DFT results

crystal; space group; theory; volume [Å³/atom]
BaSr3Ni4Si4; I4mm, #107; DFT (PBEsol); 23.2
CaNdNi6; Pm, #6; DFT (r2SCAN); 14.4
InWO4; C2/m, #12; DFT (PBEsol); 11.9
RbK2ScV2O8; P-3m1, #164; DFT (r2SCAN); 15.5
MnRh3Al4; P4/mmm, #123; DFT (PBEsol); 12.9
Mg2Hg4SeS5; Cm, #8; hybrid DFT (HSE06); 25.4
PbBi7O8Cl8; I4mm; HSE06+D3; 18.2
Li4Y3NpSe8; R-3m, #166; DFT (r2SCAN); 23.6